Simulation summary

r2SCAN predicts that AgGa5Se4S4 in P-42m has a band centre from the valence band top (filled shells, Se 4p) of -2.93 eV, an electrons per atom (filled shells, S 3p) of 4.5 and a band centre from the valence band top (filled shells, S 3p) of -4.06 eV.
r2SCAN+rVV10 predicts that orthorhombic CsSmMnSe3 in #63 has a band centre from the valence band top (filled shells, Se 4p) of -1.87 eV.